Ga2TeSe2 [P1] by PET-OMat-S+D3(BJ) (machine-learned potential) => cell volume V (Z = 2) 266.9 Å³
SiGe2 [P3m1, No. 156] by r2SCAN meta-GGA => cell volume V (12 atoms) 262.7 Å³
CsRbCa2HfNb2O10 [P21] by r2SCAN meta-GGA => cell volume V (34 atoms) 499.5 Å³, volume per atom 14.69 Å³
TaHf3N2 [Cmcm, No. 63] by r2SCAN meta-GGA => cell volume V 355.7 Å³, number of formula units Z 4
TaBaO3 [Pm-3m, No. 221] by SCAN => cell volume V (5 atoms) 68.43 Å³
SnV4B2Se [P-6m2, No. 187] by DFT (PBEsol) => cell volume V (8 atoms) 103.3 Å³
YGe2TaO8 [I-4m2, No. 119] by DFT (PBEsol) => cell volume V 284.1 Å³, number of formula units Z 2
rock-salt thorium mononitride [Fm-3m, No. 225] by MS2 => cell volume V 135.0 Å³, number of atoms in the cell 8
IrAu2Sn6 [Immm] by r2SCAN meta-GGA => cell volume V (Z = 2) 429.3 Å³, volume per atom 23.85 Å³
lanthanum hexaboride [Pm-3m, No. 221] by DFT (PBE) => cell volume V 71.70 Å³, number of atoms in the cell 7
In2Si2O7 [C2/m] by PBE+D3(BJ) => cell volume V (22 atoms) 271.0 Å³
La5Ge3 [P63/mcm, No. 193] by LAK => cell volume V 514.9 Å³, number of formula units Z 2
Ag2CaS2 [P-3m1, No. 164] by revTPSS => cell volume V 102.6 Å³, number of formula units Z 1
In3O2 [R-3m, No. 166] by r2SCAN meta-GGA => cell volume V (hexagonal axes) 270.3 Å³, number of atoms in the cell 15
Sc3C2 [R-3m, No. 166] by r²SCAN+rVV10 => cell volume V (hexagonal axes) 250.1 Å³, number of atoms in the cell 15
VFeP [F-43m] by r2SCAN meta-GGA => cell volume V (12 atoms) 149.2 Å³, volume per atom 12.43 Å³
CaCo2As2 [I4/mmm] by PET-OMat-S (machine-learned potential) => cell volume V 165.0 Å³, number of atoms in the cell 10
rock-salt chromium nitride by LAK => cell volume V (8 atoms) 73.60 Å³
Nb2Hf [P-6m2, No. 187] by r2SCAN meta-GGA => cell volume V 58.25 Å³, number of atoms in the cell 3
Rh4CoV4 [I4/mmm, No. 139] by r2SCAN meta-GGA => cell volume V (Z = 2) 237.8 Å³
MnPrCsTe3 [Cmcm, No. 63] by r²SCAN+rVV10 => cell volume V 913.2 Å³, number of formula units Z 4
silicon-III by Tersoff (force field) => cell volume V 293.3 Å³, number of atoms in the cell 16
Pu2MnLi3S6 [C2/m, No. 12] by r2SCAN meta-GGA => cell volume V 476.2 Å³, number of formula units Z 2, volume per atom 19.84 Å³
Cu2ScGdO2Te2 [P4mm, No. 99] by r2SCAN meta-GGA => cell volume V 143.4 Å³, number of formula units Z 1, volume per atom 17.92 Å³
K3Ta2AsS11 [Cc] by B3LYP (remark: it relaxed far from the starting structure) => cell volume V 1928 Å³, number of formula units Z 4, volume per atom 28.36 Å³
Mn2CuNaO6 [Cmcm, No. 63] by r²SCAN+rVV10 => cell volume V (80 atoms) 836.8 Å³
Zr2TiHfO8 [I-42m, No. 121] by PET-OMat-S (machine-learned potential) => cell volume V 269.2 Å³, number of formula units Z 2
GdSbO4 [P2/c, No. 13] by r²SCANh => cell volume V (Z = 2) 154.1 Å³
Sr2BaSiO5 [Fmmm, No. 69] by r2SCAN meta-GGA => cell volume V (Z = 8) 1092 Å³
GaAlCu2Y [I4mm, No. 107] by vdW-DF2 => cell volume V (10 atoms) 186.4 Å³
Ga4Ca3O9 [Cmm2, No. 35] by r²SCAN0 => cell volume V (Z = 6) 1261 Å³, volume per atom 13.14 Å³
TaPdGa [F-43m] by r2SCAN meta-GGA => cell volume V 214.0 Å³, number of atoms in the cell 12, volume per atom 17.83 Å³